DFT results

InGa₂AlSb₄ in P4̄2m, no. 111, +1% biaxial strain in the (001) plane
functional: SevenNet-l3i5 (machine-learned potential)
volume: 31.8 Å³/atom

C₁₁H₁₀ClNO₂S in P1̄, no. 2
functional: r2SCAN+rVV10
formation energy: -0.16 eV/atom

Pb5STe2Se2 in Imm2
functional: HSE
density: 7.944 g/cm³
mean distance to the nearest neighbour: 3.051 Å
lattice constant a: 4.421 Å
lattice constant b: 6.298 Å
lattice constant c: 22.24 Å
mean distance from Se to its 6 nearest neighbours: 3.134 Å

Ba₂SrSi₆ in P6/mmm, no. 191
functional: r²SCAN
resistivity times mean free path along worst axis: 34.0 ×10⁻¹⁶ Ω m²

Ba₈Ir₂Au in C2/m, no. 12
functional: r²SCAN
mean Bader basin volume (Ba): 47.7 Å³
mean Bader basin volume (Ir): 46.6 Å³
mean Bader basin volume (Au): 55.5 Å³

YHCl2 in P63/mmc
functional: rVV10
electron effective mass: 0.79 m_e

Zn₂HfSnN₄ in Pc, no. 7
functional: r²SCAN
magnetic moment: 0.00 μB/atom

NpS in Fm-3m, +2.4% biaxial strain in the (001) plane
functional: HSE
remark: doubtful: the cells may be in different spin or electronic states, so their differences needn't come from the stated change
volume: 22.8 Å³/atom

CaPdAlGe in R3m, no. 160
functional: PET-MAD-S 1.6 (machine-learned potential)
lowest optical phonon at the zone centre (negative if imaginary): 131.7 cm⁻¹

Al₄SnSe₇ in Pc, no. 7, self-trapped hole
functional: r2SCAN+rVV10
trapping energy: 0.23 eV
level above valence band: 0.74 eV
distortion energy: 0.51 eV

HfNbAg in P4/nmm
functional: r²SCAN
volume: 18.8 Å³/atom

MnPt₃O₈ in P2/m, no. 10
functional: Boltzmann equation in r2SCAN
remark: without scattering by spins
ratio of the best direction's lattice thermal conductivity to the worst's at 300 K by the Boltzmann equation in r2SCAN: 1.55
lattice thermal conductivity in its worst direction at 300 K by the Boltzmann equation in r2SCAN: 37.47 W/(m K)
mean lattice thermal conductivity in r2SCAN at 300 K: 45.7 W/(m K)

Ca₂Co₁₂P₇ in P6̄, no. 174, (112̄1) face
functional: r²SCAN
surface energy: 1.83 J/m2

KMgP in P4/nmm, no. 129
functional: r²SCAN
formation energy: -0.81 eV/atom

SrPdSb in P6₃/mmc, no. 194, point defect Pb_Sb, 1 in 8
functional: r²SCAN
lattice constant a: 4.567 Å
lattice constant c: 9.113 Å
mean distance from the doped site to its 3 nearest neighbours: 2.652 Å
change in volume per atom: 0.279 %

MgGa2GeN4 in I-42m, electrons
functional: r2SCAN with spin–orbit coupling
Seebeck coefficient at 900 K (doping 1e+18 per cm³): -439 μV/K
Seebeck coefficient at 900 K (doping 1e+19 per cm³): -247 μV/K
Seebeck coefficient at 900 K (doping 1e+20 per cm³): -92 μV/K